Calculated properties

compound & symmetry & theory & result \\
\hline
Zr2VAu & P4/mmm & r2SCAN+SOC & orbital moments (spins along c, V) -0.040 μB; orbital moments (spins along [110], Zr) -0.006 μB; orbital moments (spins along [110], V) -0.046 μB \\
NiIrAu & P4/nmm & r2SCAN+SOC & orbital moments (spins along c, Ni) 0.034 μB \\